Computed values

Calculations on Y2CaO4 (space group Fd-3m, #227) with r2SCAN yield an elastic constant (C11) of 167 GPa, an elastic constant (C12) of 96.9 GPa and an elastic constant (C44) of 62.6 GPa.

With r2SCAN, we obtain for enargite-type copper selenophosphate an elastic constant (C44) of 26.9 GPa, an elastic constant (C55) of 27.0 GPa and an elastic constant (C66) of 29.5 GPa.

Calculations on Sr2MnUO6 (space group P21/c) with r2SCAN+U yield an elastic constant (C44) of 62.9 GPa, an elastic constant (C55) of 52.9 GPa, an elastic constant (C66) of 41.9 GPa, an elastic constant (C15) of -0.3 GPa, an elastic constant (C25) of 0.6 GPa and an elastic constant (C35) of 0.5 GPa.

With r2SCAN, we obtain for Ti5Co6In (space group Cmmm) an elastic constant (C44) of 97.8 GPa, an elastic constant (C55) of 103 GPa and an elastic constant (C66) of 88.4 GPa.